Compound & Symmetry & Case & Method & Remark & Result \\
\hline
Sc6AlN7 & Immm & +0.8% biaxial strain in the (001) plane & DFT (PBEsol) & without LO-TO splitting & highest-frequency Γ mode without LO–TO splitting 681 cm-1 \\
tetragonal Ta₄Nb₅In & P4/mmm & - & r2SCAN meta-GGA & - & Im ε_inter at ħω = 0.5 eV 104; Im ε_inter at ħω = 0.75 eV 70; Im ε_inter at ħω = 1 eV 52; Im ε_inter at ħω = 1.25 eV 36; Im ε_inter at ħω = 1.5 eV 24; Im ε_inter at ħω = 2 eV 18 \\
La3Sc5O12 & Ia-3d & Pt on Sc's site & r2SCAN, against HSE06's band edges & - & depth of the donor charge transition level from the CBM 3.61 eV; acceptor charge transition level referenced to the VBM 2.35 eV; ionization energy of the deepest defect level, measured from the nearer band edge 2.35 eV \\
monoclinic Pb₈O₅(AsO₄)₂ & C2/m & - & r2SCAN meta-GGA & - & number of 6s electrons per lead atom in filled states 1.7; band center ε_6s − E_VBM of occupied Pb states -5.64 eV; number of 6p electrons per lead atom in filled states 1.1; band center ε_6p − E_VBM of occupied Pb states -2.57 eV; number of 4s electrons per arsenic atom in filled states 0.5; band center ε_4s − E_VBM of occupied As states -8.73 eV \\
wurtzite magnesium telluride & - & - & r2SCAN and r2SCAN+rVV10 & signs depend on the cell's orientation & electronic contribution to the Pockels coefficient r33 -1.48 pm/V; electronic contribution to the Pockels coefficient r51 0.79 pm/V; electronic contribution to the Pockels coefficient r13 0.81 pm/V \\
rhombohedral La₂AsSb & R3̄m & - & N12-SX & doubtful: the average over energy may be far from the value at the Fermi level itself, and can even change the other way & electronic DOS in a window of about ±0.4 eV centered on the Fermi energy 0.103 states/eV per atom \\
hexagonal CaRh₃Sn₂ & P6/mmm & - & r2SCAN meta-GGA & - & width of the photon-energy range with hyperbolic dispersion 0.00 eV; mean imaginary dielectric constant ε₂ due to interband transitions at wavelengths of 800 to 2500 nm 22 \\
orthorhombic Ba₃OTe₂ & Pnma & evaluated at temperature T = 300 K & r2SCAN+rVV10 & - & a-axis κph within one 100 nm crystallite 0.72 W m⁻¹ K⁻¹; b-axis lattice thermal conductivity of a single 100 nm grain 1.5 W m⁻¹ K⁻¹; phonon thermal conductivity in the c direction inside one 100 nm grain 0.63 W m⁻¹ K⁻¹ \\
monoclinic Zr₂GeSi & P2₁/m & - & r2SCAN meta-GGA & - & ρλ product along the least favorable axis 28.9 ×10⁻¹⁶ Ω m² \\
Zr2WMn3 & R-3m & - & r2SCAN meta-GGA & - & compression modulus 142 GPa \\
Zr6ZnSn2 & P-62m & - & r2SCAN meta-GGA & - & shortest Zr–Zn bond length 2.71 Å; shortest Zr–Sn bond length 2.98 Å \\
RbSmS₂(101̄4)/thulium oxysulfide (0001) interface, lattice match 2 & - & - & r2SCAN+rVV10 & - & interface separation energy 0.596 J m-2; minimum interfacial distance 2.26 Å; dipole potential step across the interface -0.477 eV \\